{"compound": "Be2(BO3)Br", "space_group": "R3, No. 146", "method": "r2SCAN+rVV10", "volume of the conventional unit cell (hexagonal axes) [Å³]": 295.1, "number of atoms in the cell": 21, "volume per atom [Å³]": 14.05}
{"compound": "Pb2CoNbO6", "space_group": "Fm-3m, No. 225", "method": "r²SCAN", "remark": "doubtful: the cells may be in different spin or electronic states, so their differences needn't come from the stated change", "volume of the conventional unit cell (40 atoms) [Å³]": 479.2, "volume per atom [Å³]": 11.98}
{"compound": "K2H2Se", "space_group": "C2/c, No. 15", "method": "GGA-PBEsol", "volume of the conventional unit cell (Z = 4) [Å³]": 436.3}
{"compound": "Ga3As2Sb", "space_group": "Cmc2_1, No. 36", "method": "GGA-PBEsol", "volume of the conventional unit cell (Z = 4) [Å³]": 588.5, "volume per atom [Å³]": 24.52}
{"compound": "MoCo2", "space_group": "Fd-3m, No. 227", "method": "MACE-MPA-0 (machine-learned potential)", "volume of the conventional unit cell [Å³]": 288.8, "number of atoms in the cell": 24, "volume per atom [Å³]": 12.03}
{"compound": "Sc2InGaN4", "space_group": "Pm, No. 6", "method": "GGA-PBEsol", "volume of the conventional unit cell (8 atoms) [Å³]": 109.3}
{"compound": "AgMg2InS4", "space_group": "Cm, No. 8", "method": "r²SCAN", "volume of the conventional unit cell (16 atoms) [Å³]": 377.4}
{"compound": "CsCrSe2", "space_group": "R3m", "method": "HSE", "volume of the conventional unit cell (hexagonal axes, 12 atoms) [Å³]": 316.5}
{"compound": "ScHfTi2N5", "space_group": "Cm, No. 8", "method": "r²SCAN", "volume of the conventional unit cell (18 atoms) [Å³]": 207.9}
{"compound": "TmNi2Al3", "space_group": "P6/mmm, No. 191", "method": "GGA-PBE", "volume of the conventional unit cell [Å³]": 281.5, "number of formula units Z": 3, "volume per atom [Å³]": 15.64}
{"compound": "SnS2O6", "space_group": "Pa-3, No. 205", "method": "DFT-LDA", "volume of the conventional unit cell [Å³]": 480.3, "number of atoms in the cell": 36, "volume per atom [Å³]": 13.34}
{"compound": "HgTeSe2", "space_group": "C2/m, No. 12", "method": "r2SCAN+D3(BJ)", "volume of the conventional unit cell [Å³]": 220.1, "number of formula units Z": 2}